AuBiO3 (Pnma); r2SCAN+rVV10; layer thickness between outermost nuclei: 1.44 Å; layer spacing in the crystal: 3.73 Å; shortest contact between layers: 2.70 Å
aluminum hydroxide (P2_1/c); r2SCAN+rVV10; layer thickness between outermost nuclei: 3.95 Å; layer spacing in the crystal: 4.62 Å; shortest contact between layers: 1.88 Å